{"compound": "SrCaF2", "space_group": "R-3m", "method": "r²SCAN", "constant-volume heat capacity at 50 K [J/(mol K)]": 24.0, "constant-volume heat capacity at 100 K [J/(mol K)]": 58.4, "constant-volume heat capacity at 200 K [J/(mol K)]": 85.2, "constant-volume heat capacity at 298 K [J/(mol K)]": 92.8, "constant-volume heat capacity at 600 K [J/(mol K)]": 98.0, "constant-volume heat capacity at 1000 K [J/(mol K)]": 99.2}
{"compound": "BaAu2VSe4", "space_group": "I222", "method": "r2SCAN+rVV10", "constant-volume heat capacity at 50 K [J/(mol K)]": 103.2, "constant-volume heat capacity at 100 K [J/(mol K)]": 149.6, "constant-volume heat capacity at 200 K [J/(mol K)]": 181.6, "constant-volume heat capacity at 298 K [J/(mol K)]": 191.2, "constant-volume heat capacity at 600 K [J/(mol K)]": 197.6, "constant-volume heat capacity at 1000 K [J/(mol K)]": 198.4}
{"compound": "VCoMg14O16", "space_group": "No. 47", "method": "r2SCAN+U", "constant-volume heat capacity at 50 K [J/(mol K)]": 19, "constant-volume heat capacity at 100 K [J/(mol K)]": 141, "constant-volume heat capacity at 200 K [J/(mol K)]": 438, "constant-volume heat capacity at 298 K [J/(mol K)]": 595, "constant-volume heat capacity at 600 K [J/(mol K)]": 739, "constant-volume heat capacity at 1000 K [J/(mol K)]": 774}
{"compound": "V2CaO4", "space_group": "No. 70", "method": "r2SCAN+U", "constant-volume heat capacity at 50 K [J/(mol K)]": 11.2, "constant-volume heat capacity at 100 K [J/(mol K)]": 42.7, "constant-volume heat capacity at 200 K [J/(mol K)]": 102.2, "constant-volume heat capacity at 298 K [J/(mol K)]": 133.0, "constant-volume heat capacity at 600 K [J/(mol K)]": 162.4, "constant-volume heat capacity at 1000 K [J/(mol K)]": 170.1}
{"compound": "MgCa2SbO6", "space_group": "No. 14", "method": "r²SCAN", "constant-volume heat capacity at 50 K [J/(mol K)]": 27, "constant-volume heat capacity at 100 K [J/(mol K)]": 87, "constant-volume heat capacity at 200 K [J/(mol K)]": 165, "constant-volume heat capacity at 298 K [J/(mol K)]": 201, "constant-volume heat capacity at 600 K [J/(mol K)]": 235, "constant-volume heat capacity at 1000 K [J/(mol K)]": 244}
{"compound": "ZnGaAlSe4", "space_group": "I-4", "method": "r²SCAN", "constant-volume heat capacity at 50 K [J/(mol K)]": 53.9, "constant-volume heat capacity at 100 K [J/(mol K)]": 106.4, "constant-volume heat capacity at 200 K [J/(mol K)]": 149.1, "constant-volume heat capacity at 298 K [J/(mol K)]": 161.7, "constant-volume heat capacity at 600 K [J/(mol K)]": 171.5, "constant-volume heat capacity at 1000 K [J/(mol K)]": 173.6}
{"compound": "BiMgO(AsO4)", "space_group": "P-1", "method": "r²SCAN", "constant-volume heat capacity at 50 K [J/(mol K)]": 26.4, "constant-volume heat capacity at 100 K [J/(mol K)]": 64.0, "constant-volume heat capacity at 200 K [J/(mol K)]": 119.2, "constant-volume heat capacity at 298 K [J/(mol K)]": 148.8, "constant-volume heat capacity at 600 K [J/(mol K)]": 182.4, "constant-volume heat capacity at 1000 K [J/(mol K)]": 192.8}
{"compound": "CrIn2S4", "space_group": "No. 74", "method": "r²SCAN", "constant-volume heat capacity at 50 K [J/(mol K)]": 43.4, "constant-volume heat capacity at 100 K [J/(mol K)]": 97.3, "constant-volume heat capacity at 200 K [J/(mol K)]": 145.6, "constant-volume heat capacity at 298 K [J/(mol K)]": 160.3, "constant-volume heat capacity at 600 K [J/(mol K)]": 170.8, "constant-volume heat capacity at 1000 K [J/(mol K)]": 173.6}
{"compound": "wurtzite-derived Mg2SbN3", "space_group": "Cmc21", "method": "r²SCAN", "constant-volume heat capacity at 50 K [J/(mol K)]": 10.8, "constant-volume heat capacity at 100 K [J/(mol K)]": 36.0, "constant-volume heat capacity at 200 K [J/(mol K)]": 81.0, "constant-volume heat capacity at 298 K [J/(mol K)]": 108.0, "constant-volume heat capacity at 600 K [J/(mol K)]": 136.2, "constant-volume heat capacity at 1000 K [J/(mol K)]": 144.6}
{"compound": "PtBaGe", "space_group": "No. 198", "method": "r²SCAN", "constant-volume heat capacity at 50 K [J/(mol K)]": 36.6, "constant-volume heat capacity at 100 K [J/(mol K)]": 57.9, "constant-volume heat capacity at 200 K [J/(mol K)]": 69.6, "constant-volume heat capacity at 298 K [J/(mol K)]": 72.3, "constant-volume heat capacity at 600 K [J/(mol K)]": 74.1, "constant-volume heat capacity at 1000 K [J/(mol K)]": 74.7}
{"compound": "MgSbF5", "space_group": "No. 14", "method": "r²SCAN", "constant-volume heat capacity at 50 K [J/(mol K)]": 30.8, "constant-volume heat capacity at 100 K [J/(mol K)]": 74.2, "constant-volume heat capacity at 200 K [J/(mol K)]": 127.4, "constant-volume heat capacity at 298 K [J/(mol K)]": 149.1, "constant-volume heat capacity at 600 K [J/(mol K)]": 167.3, "constant-volume heat capacity at 1000 K [J/(mol K)]": 172.2}
{"compound": "SnSCNF", "space_group": "No. 62", "method": "r2SCAN+rVV10", "constant-volume heat capacity at 50 K [J/(mol K)]": 37.0, "constant-volume heat capacity at 100 K [J/(mol K)]": 64.0, "constant-volume heat capacity at 200 K [J/(mol K)]": 89.0, "constant-volume heat capacity at 298 K [J/(mol K)]": 100.0, "constant-volume heat capacity at 600 K [J/(mol K)]": 112.5, "constant-volume heat capacity at 1000 K [J/(mol K)]": 118.5}
{"compound": "Sr2FeAsO6", "space_group": "Fm-3m", "method": "r2SCAN+U", "constant-volume heat capacity at 50 K [J/(mol K)]": 29, "constant-volume heat capacity at 100 K [J/(mol K)]": 87, "constant-volume heat capacity at 200 K [J/(mol K)]": 162, "constant-volume heat capacity at 298 K [J/(mol K)]": 198, "constant-volume heat capacity at 600 K [J/(mol K)]": 234, "constant-volume heat capacity at 1000 K [J/(mol K)]": 244}
{"compound": "CrBaS2", "space_group": "No. 129", "method": "r²SCAN", "constant-volume heat capacity at 50 K [J/(mol K)]": 31.6, "constant-volume heat capacity at 100 K [J/(mol K)]": 62.0, "constant-volume heat capacity at 200 K [J/(mol K)]": 86.0, "constant-volume heat capacity at 298 K [J/(mol K)]": 93.2, "constant-volume heat capacity at 600 K [J/(mol K)]": 98.0, "constant-volume heat capacity at 1000 K [J/(mol K)]": 99.2}
{"compound": "BaB2S4", "space_group": "No. 9", "method": "r²SCAN", "constant-volume heat capacity at 50 K [J/(mol K)]": 37.1, "constant-volume heat capacity at 100 K [J/(mol K)]": 71.4, "constant-volume heat capacity at 200 K [J/(mol K)]": 111.3, "constant-volume heat capacity at 298 K [J/(mol K)]": 134.4, "constant-volume heat capacity at 600 K [J/(mol K)]": 161.0, "constant-volume heat capacity at 1000 K [J/(mol K)]": 169.4}
{"compound": "rubidium neodymium tetraphosphate (RbNdP4O12)", "space_group": "No. 15", "method": "r²SCAN", "constant-volume heat capacity at 50 K [J/(mol K)]": 61, "constant-volume heat capacity at 100 K [J/(mol K)]": 133, "constant-volume heat capacity at 200 K [J/(mol K)]": 229, "constant-volume heat capacity at 298 K [J/(mol K)]": 290, "constant-volume heat capacity at 600 K [J/(mol K)]": 383, "constant-volume heat capacity at 1000 K [J/(mol K)]": 421}
{"compound": "CsSb2F7", "space_group": "No. 15", "method": "r²SCAN", "constant-volume heat capacity at 50 K [J/(mol K)]": 81, "constant-volume heat capacity at 100 K [J/(mol K)]": 138, "constant-volume heat capacity at 200 K [J/(mol K)]": 195, "constant-volume heat capacity at 298 K [J/(mol K)]": 220, "constant-volume heat capacity at 600 K [J/(mol K)]": 241, "constant-volume heat capacity at 1000 K [J/(mol K)]": 246}
{"compound": "CaMo2O4", "space_group": "Pmmn", "method": "r2SCAN+U", "constant-volume heat capacity at 50 K [J/(mol K)]": 16.8, "constant-volume heat capacity at 100 K [J/(mol K)]": 51.1, "constant-volume heat capacity at 200 K [J/(mol K)]": 107.8, "constant-volume heat capacity at 298 K [J/(mol K)]": 136.5, "constant-volume heat capacity at 600 K [J/(mol K)]": 163.8, "constant-volume heat capacity at 1000 K [J/(mol K)]": 170.8}
{"compound": "Ba5Ru2O11", "space_group": "No. 15", "method": "r²SCAN", "constant-volume heat capacity at 50 K [J/(mol K)]": 106, "constant-volume heat capacity at 100 K [J/(mol K)]": 209, "constant-volume heat capacity at 200 K [J/(mol K)]": 320, "constant-volume heat capacity at 298 K [J/(mol K)]": 373, "constant-volume heat capacity at 600 K [J/(mol K)]": 425, "constant-volume heat capacity at 1000 K [J/(mol K)]": 439}
{"compound": "VSc2FeO6", "space_group": "No. 1", "method": "r2SCAN+U", "constant-volume heat capacity at 50 K [J/(mol K)]": 17, "constant-volume heat capacity at 100 K [J/(mol K)]": 65, "constant-volume heat capacity at 200 K [J/(mol K)]": 148, "constant-volume heat capacity at 298 K [J/(mol K)]": 191, "constant-volume heat capacity at 600 K [J/(mol K)]": 232, "constant-volume heat capacity at 1000 K [J/(mol K)]": 243}
{"compound": "TbSF", "space_group": "No. 129", "method": "r²SCAN", "constant-volume heat capacity at 50 K [J/(mol K)]": 13.5, "constant-volume heat capacity at 100 K [J/(mol K)]": 36.6, "constant-volume heat capacity at 200 K [J/(mol K)]": 60.0, "constant-volume heat capacity at 298 K [J/(mol K)]": 67.5, "constant-volume heat capacity at 600 K [J/(mol K)]": 72.9, "constant-volume heat capacity at 1000 K [J/(mol K)]": 74.1}
{"compound": "MgV2O10P2", "space_group": "No. 14", "method": "r2SCAN+U", "constant-volume heat capacity at 50 K [J/(mol K)]": 22, "constant-volume heat capacity at 100 K [J/(mol K)]": 82, "constant-volume heat capacity at 200 K [J/(mol K)]": 183, "constant-volume heat capacity at 298 K [J/(mol K)]": 243, "constant-volume heat capacity at 600 K [J/(mol K)]": 324, "constant-volume heat capacity at 1000 K [J/(mol K)]": 354}
{"compound": "W2Ca2SrBa3O12", "space_group": "No. 1", "method": "r²SCAN", "constant-volume heat capacity at 50 K [J/(mol K)]": 104, "constant-volume heat capacity at 100 K [J/(mol K)]": 214, "constant-volume heat capacity at 200 K [J/(mol K)]": 342, "constant-volume heat capacity at 298 K [J/(mol K)]": 406, "constant-volume heat capacity at 600 K [J/(mol K)]": 470, "constant-volume heat capacity at 1000 K [J/(mol K)]": 488}
{"compound": "BaMgF4", "space_group": "Cmc21", "method": "r²SCAN", "constant-volume heat capacity at 50 K [J/(mol K)]": 27.6, "constant-volume heat capacity at 100 K [J/(mol K)]": 66.6, "constant-volume heat capacity at 200 K [J/(mol K)]": 111.6, "constant-volume heat capacity at 298 K [J/(mol K)]": 129.6, "constant-volume heat capacity at 600 K [J/(mol K)]": 144.0, "constant-volume heat capacity at 1000 K [J/(mol K)]": 147.6}